Task: estimate the DFT-r2SCAN result for Ni4 Sn4 Y3 [Immm].
Answer: mean net atomic charge of Y from Bader analysis 1.71 e, mean net atomic charge of Ni from Bader analysis -0.68 e and mean net atomic charge of Sn from Bader analysis -0.60 e

Q: What does DFT-r2SCAN give for Ag1 C1 La1 [C2/m]?
A: The mean net atomic charge of La from Bader analysis is 1.60 e, the mean net atomic charge of Ag from Bader analysis is -0.52 e and the mean net atomic charge of C from Bader analysis is -1.08 e.

Q: What does DFT-r2SCAN give for Rh3Pt5 [P4/mmm]?
A: The mean net atomic charge of Rh from Bader analysis is 0.23 e and the mean net atomic charge of Pt from Bader analysis is -0.14 e.

Q: What does DFT-r2SCAN give for Pt2MnIn [Pmmn]?
A: The mean net atomic charge of Pt from Bader analysis is -0.93 e, the mean net atomic charge of Mn from Bader analysis is 1.00 e and the mean net atomic charge of In from Bader analysis is 0.86 e.